The 99Ru Mössbauer spectrum of HfTi3Ru2 (space group P4/mmm) was studied in r2SCAN, where its isomer shift against Ru metal (Ru) equals 0.03 mm/s and its quadrupole coupling (Ru) equals -0.01 mm/s.
The 99Ru Mössbauer resonance in Zn₂Ru₄ZrGe (space group No. 123) was studied in r2SCAN, where its isomer shift against Ru metal (Ru) equals -0.47 mm/s, its quadrupole coupling (Ru) equals -0.14 mm/s, its field gradient Vzz (Ru) equals -1.83 ×10²¹ V/m² and its field gradient's asymmetry (Ru) equals 0.28.
The 99Ru Mössbauer resonance in Ga₅RuMg (space group No. 123) was studied in r2SCAN, where its isomer shift against Ru metal (Ru) equals -0.41 mm/s, its quadrupole coupling (Ru) equals 0.40 mm/s, its field gradient Vzz (Ru) equals 5.22 ×10²¹ V/m² and its field gradient's asymmetry (Ru) equals 0.00.
Within r2SCAN, the 99Ru Mössbauer resonance in RhRu₂V₅ (space group No. 139) is found to have an isomer shift against Ru metal (Ru) of 0.15 mm/s, a quadrupole coupling (Ru) of -0.68 mm/s, a field gradient Vzz (Ru) of -8.73 ×10²¹ V/m² and a field gradient's asymmetry (Ru) of 0.45.
The 99Ru Mössbauer resonance in RuCoNbSc (space group No. 99) was studied in r2SCAN, where its isomer shift against Ru metal (Ru) equals 0.03 mm/s, its quadrupole coupling (Ru) equals 0.07 mm/s, its field gradient Vzz (Ru) equals 0.90 ×10²¹ V/m² and its field gradient's asymmetry (Ru) equals 0.00.
The 99Ru Mössbauer resonance in RuCuBiO₅ (space group No. 15) was studied in r2SCAN, where its isomer shift against Ru metal (Ru) equals 0.08 mm/s, its quadrupole coupling (Ru) equals 0.40 mm/s, its field gradient Vzz (Ru) equals 5.16 ×10²¹ V/m² and its field gradient's asymmetry (Ru) equals 0.20.
The 99Ru Mössbauer resonance in ZnRuNiSc (space group No. 216) was studied in r2SCAN, where its isomer shift against Ru metal (Ru) equals -0.39 mm/s and its quadrupole coupling (Ru) equals 0.00 mm/s.
The 99Ru Mössbauer resonance in RuTi₆Te₂ (space group No. 189) was studied in r2SCAN, where its isomer shift against Ru metal (Ru) equals 0.36 mm/s, its quadrupole coupling (Ru) equals 1.42 mm/s, its field gradient Vzz (Ru) equals 18.4 ×10²¹ V/m² and its field gradient's asymmetry (Ru) equals 0.00.
Within r2SCAN, the 99Ru Mössbauer resonance in Ga₄IrRu₂ (space group No. 139) is found to have an isomer shift against Ru metal (Ru) of -0.60 mm/s, a quadrupole coupling (Ru) of 0.17 mm/s, a field gradient Vzz (Ru) of 2.16 ×10²¹ V/m² and a field gradient's asymmetry (Ru) of 0.99.
The 99Ru Mössbauer resonance in Ru₂La₃Ge₇ (space group No. 65) was studied in r2SCAN, where its isomer shift against Ru metal (Ru) equals -0.32 mm/s, its quadrupole coupling (Ru) equals -0.14 mm/s, its field gradient Vzz (Ru) equals -1.78 ×10²¹ V/m² and its field gradient's asymmetry (Ru) equals 0.71.
Within r2SCAN, the 99Ru Mössbauer spectrum of V6Cr5Ru (space group Immm) is found to have an isomer shift against Ru metal (Ru) of 0.26 mm/s and a quadrupole coupling (Ru) of 0.03 mm/s.
Within r2SCAN, the 99Ru Mössbauer spectrum of La6RuRh2Ir (space group R3) is found to have an isomer shift against Ru metal (Ru) of 0.17 mm/s, a quadrupole coupling (Ru) of -0.40 mm/s, a field gradient Vzz (Ru) of -5.22 ×10²¹ V/m² and a field gradient's asymmetry (Ru) of 0.00.